{"formula": "CdRh2", "sg": "Fd-3m", "xc": "HSEsol", "unit-cell volume (24 atoms) [Å³]": 374.7}
{"formula": "AgPSe", "sg": "Pnma", "xc": "GGA-PBEsol", "unit-cell volume [Å³]": 263.8, "number of atoms in the cell": 12}
{"formula": "LiPd6In8", "sg": "R-3", "xc": "r2SCAN meta-GGA", "unit-cell volume (hexagonal axes) [Å³]": 880.6, "number of atoms in the cell": 45}
{"formula": "Ba4OSe3", "sg": "R-3m", "xc": "SevenNet-l3i5 (machine-learned potential)", "unit-cell volume (hexagonal axes, 24 atoms) [Å³]": 790.4}